rhombohedral Co$_3$Cu$_3$Al$_2$ in R$\bar{3}$m by r²SCAN (remark: doubtful) → conventional cell volume (hexagonal axes, 24 atoms) 282.1 Å³
tetragonal Cu$_2$ZnBeTe$_4$ in I$\bar{4}$2m by r2SCAN+rVV10 → conventional cell volume (Z = 2) 395.7 Å³, volume per atom 24.73 Å³